First-principles data

crystal  functional  proportion of the phonon thermal conductivity due to interband tunnelling at 300 K in r2SCAN [%]  mean relative phonon linewidth at 300 K (r2SCAN) [%]
wolframite nickel(II) tungstate  Boltzmann equation in r²SCAN  3.32  1.7